DFT results

| Compound | Space group | Functional | Result |
|---|---|---|---|
| La3Pd4 | Cmcm | DFT (r2SCAN) | average Bader volume of La 22.5 Å3; average Bader volume of Pd 24.8 Å3 |
| SnSbSe4 | C2/m | r²SCAN+rVV10 | lightness (L*) 62; CIELAB a* (+ red, − green) 1; CIE 1976 b* coordinate -5; C* 5 |
| NiMoP2 | P63/mmc | DFT (r2SCAN) | density of states within about 0.2 eV of the Fermi energy 0.270 states/eV per atom |
| C19H15F3N2 | P-1 | r²SCAN+rVV10 | 2p-projected electron count per F site in the occupied bands 5.1; occupied F 2p band center relative to the valence band maximum -6.74 eV |